* rhombohedral Sc12MoC7 [R-3, no. 148]: DFT-r2SCAN molybdenum electric field gradient (Vzz) -2.90 ×10²¹ V/m², Mo quadrupolar asymmetry parameter ηQ 0.00, magnitude of CQ(Mo) 1.54 MHz, frequency of the uppermost Mo NQR line 0.462 MHz
* tetragonal PbTeO3 [P41, no. 76], point defect Te_Pb: DFT-HSE06 (+2/0) thermodynamic transition level above the valence band edge 2.63 eV, (+2/0) thermodynamic transition level below the conduction band edge 1.19 eV, (0/−2) thermodynamic transition level above the valence band edge 2.71 eV, (0/−2) thermodynamic transition level below the conduction band edge 1.11 eV
* tetragonal SrGeF4 [P4/nmm, no. 129]: r2SCAN+rVV10 effective hole mass parallel to the ab plane 2.3 m₀
* cubic La6Mg2CO [Fm-3m, no. 225]: DFT-r2SCAN n(O 2p) per atom summed over filled states 4.8, centroid of the occupied O 2p PDOS (EF = 0) -4.70 eV
* monoclinic Na2Zn3(SeO3)4 [C2/c, no. 15]: DFT-r2SCAN dNN(Se–O) 1.66 angstrom, dNN(Zn–O) 1.94 angstrom, dNN(Na–O) 2.37 angstrom
* cubic K4HF3 [Pm-3m, no. 221]: DFT-HSE06 cell volume per atom 20.0 Å³ per atom
* triclinic CuMn5(PO4)6 [P1, no. 1]: r2SCAN+U dNN(P–O) 1.48 angstrom, dNN(Mn–O) 1.81 angstrom, dNN(Cu–O) 1.91 angstrom
* tetragonal Ba5Sb3F(001) surface [I4/mcm, no. 140], a half-occupied layer of SbF termination above 2 Ba, from the bulk band edges: DFT-HSE06 surface electron affinity χ 2.64 eV
* Sc2AlSi2 [P4/mbm]: DFT-r2SCAN smallest silicon–silicon separation d_min 2.35 angstrom, dNN(Al–Si) 2.60 angstrom, dNN(Sc–Si) 2.72 angstrom
* trigonal In2GaAlP4 [P3m1, no. 156], P = 8 GPa: DFT-r2SCAN lowest zone-centre optic mode frequency (negative when imaginary) 39.97 cm⁻¹
* rhombohedral Y3Mg2CrS8 [R-3m, no. 166]: DFT-r2SCAN n(Y 4d) per atom summed over filled states 1.7, n(Cr 3d) per atom summed over filled states 4.6, occupied Cr 3d band centre relative to the VBM -1.71 eV, n(S 3p) per atom summed over filled states 4.9, occupied S 3p band centre relative to the VBM -1.82 eV
* cubic RhAl2 [Fd-3m, no. 227]: DFT-r2SCAN plasma frequency ωp 3.88 eV, rms Fermi velocity ⟨v_F²⟩^(1/2) 4.89 ×10⁵ m/s, bulk resistivity × electron mean free path 16.4 ×10⁻¹⁶ Ω m²
* KNdSiS4 [P21]: r2SCAN+rVV10 shifted to the HSE06 gap n(0) 2.17, high-frequency relative permittivity 4.70, 589 nm refractive index 2.25, optical birefringence (λ → ∞) 0.072, birefringence at a wavelength of 589 nm 0.086, νd 20
* trigonal SrGaOsO6 [P312, no. 149], osmium-189 Mössbauer spectra: DFT-r2SCAN δ(Os) relative to the ¹⁸⁹Ir source -1.90 mm/s
* rhombohedral Ba3SrZn2W2O12 [R3m, no. 160], point defect V_O, 9b position, fractional coordinates 0.17, 0.83, 0.08: r2SCAN with HSE06 band edges (remark: further charges may be stable) (+2/0) thermodynamic transition level above the valence band edge 3.60 eV, (+2/0) thermodynamic transition level below the conduction band edge 0.88 eV
* monoclinic Ba3SrRu2O9(011) surface [C2/c, no. 15]: DFT-r2SCAN E_surf 1.01 J m-2